First-principles data

crystal  space group  system  method  result
Mg2GeSe4  Pnma  Sb on Ge's site, in the growth that favours it most  r2SCAN with HSE06 band edges  defect formation energy of the +1 charge state for E_F at the valence band edge -0.36 eV; defect formation energy of the 0 charge state for E_F at the valence band edge 1.10 eV; defect formation energy of the -1 charge state for E_F at the valence band edge 2.88 eV
cubic Zn₈TeSe₇  F-43m  point defect Hᵢ  r2SCAN with HSE06 band edges  (-1/+1) defect level above the top of the valence band 1.34 eV; (-1/+1) defect level below the bottom of the conduction band 0.78 eV